- zinc blende MgSe (F4̄3m): GGA-PBEsol unit cell volume 209.2 Å³, number of formula units Z 4
- Ni₂Se₃ (R3̄): r²SCAN+rVV10 unit cell volume (hexagonal axes, Z = 6) 511.9 Å³
- BaH₄Ti (R3̄m): MACE-MPA-0 (machine-learned potential) unit cell volume (hexagonal axes, Z = 3) 215.8 Å³
- As₇Ga₈Sb (R3): MACE-MPA-0+D3(BJ) (machine-learned potential) unit cell volume (hexagonal axes) 1043 Å³, number of formula units Z 3, volume per atom 21.74 Å³
- HgNa₂SiTe₄ (I4̄2m): MS2 unit cell volume (16 atoms) 562.1 Å³
- ScCo4Al8 (I4/mmm): r²SCAN unit cell volume (Z = 2) 355.2 Å³
- WZ InP: SevenNet-0 (machine-learned potential) unit cell volume (4 atoms) 105.4 Å³
- CdISbSn (Pmmn): PBE+D3(BJ) unit cell volume (Z = 2) 240.2 Å³